CrH₂P₃O₁₀ (P2₁/c) / r2SCAN+U / oxygen 2p occupation number per atom: 5.0 / oxygen 2p band centre (filled states only, valence band top at zero): -3.95 eV